First-principles data

When a V_O center in La2Zn2O5 (#62) (Wyckoff position 8d at (0.21, 0.52, 0.29)) is calculated with r²SCAN with HSE06 band edges (remark: further charges may be stable), the E(+2/0) - E_VBM is 2.09 eV and the E_CBM - E(+2/0) is 1.31 eV. When a Mg_Cu center in YCuSe2 (#12) is calculated with HSE06, the E(+1/0) - E_VBM is 1.91 eV and the E_CBM - E(+1/0) is 0.06 eV. When Se on Br's site in PrOBr (P4/nmm) is calculated with HSE06 (remark: further charges may be stable; 4f levels left out), the E(+3/+2) - E_VBM is 0.38 eV, the E_CBM - E(+3/+2) is 5.15 eV, the E(+2/0) - E_VBM is 0.70 eV, the E_CBM - E(+2/0) is 4.83 eV, the E(0/-1) - E_VBM is 1.84 eV and the E_CBM - E(0/-1) is 3.69 eV. We ran HSE06 on F_i–N_O in α-quartz SiO2 (remark: N_O–F_i can rearrange into a lower defect) and found that its E(+1/0) - E_VBM is 1.68 eV, its E_CBM - E(+1/0) is 6.10 eV, its E(0/-1) - E_VBM is 4.52 eV, its E_CBM - E(0/-1) is 3.26 eV, its E(-1/-2) - E_VBM is 5.07 eV and its E_CBM - E(-1/-2) is 2.72 eV. When V_Al–Mg_Al in θ-Al2O3 is calculated with PBE0 (remark: Mg_Al–v_Al(+2) can rearrange into a lower defect; the host may rearrange around Mg_Al–v_Al(+2); the host may rearrange around Mg_Al–v_Al(+1); Mg_Al–v_Al can rearrange into a lower defect), the E(+2/+1) - E_VBM is 0.64 eV. We ran HSE06 on a Cl_O center in Ba3V2O8 (#166) (Wyckoff 6c, x = 0, y = 0, z = 0.33) and found that its E(+1/0) - E_VBM is 3.22 eV and its E_CBM - E(+1/0) is 2.17 eV. When Pt vacancy in Pt2SnS6 (C2/m) is calculated with r²SCAN+rVV10 with HSE06 band edges, the E(+2/+1) - E_VBM is 0.31 eV, the E_CBM - E(+2/+1) is 1.62 eV, the E(+1/0) - E_VBM is 0.85 eV, the E_CBM - E(+1/0) is 1.08 eV, the E(0/-1) - E_VBM is 1.35 eV and the E_CBM - E(0/-1) is 0.58 eV. When an Al_Ge center in pyrochlore Y2Ge2O7 (#227) is calculated with HSE06, the E(+1/-1) - E_VBM is 0.84 eV and the E_CBM - E(+1/-1) is 4.35 eV. When N_O–Ge_Zr in monoclinic ZrO2 (#14) is calculated with r2SCAN, the E(+4/+3) - E_VBM is 0.29 eV, the E(+3/+1) - E_VBM is 1.28 eV, the E(+1/-1) - E_VBM is 1.42 eV and the E(-1/-3) - E_VBM is 3.51 eV. When a Hf_i center in ordered Hf0.5Zr0.5O2 (#4) is calculated with r²SCAN with HSE06 band edges (remark: further charges may be stable), the E(+1/0) - E_VBM is 4.20 eV and the E_CBM - E(+1/0) is 1.51 eV. When a F_S center in DyPS4 (#142) (Wyckoff site 32g, x = 0.09, y = 0.11, z = 0.0) is calculated with r²SCAN with HSE06 band edges (remark: 4f levels left out), the E(+1/-1) - E_VBM is 1.70 eV and the E_CBM - E(+1/-1) is 1.51 eV. When Gd on Ca's site in cotunnite-type CaH2 (Pnma) is calculated with r²SCAN with HSE06 band edges (remark: further charges may be stable; 4f levels left out), the E(+1/0) - E_VBM is 3.78 eV.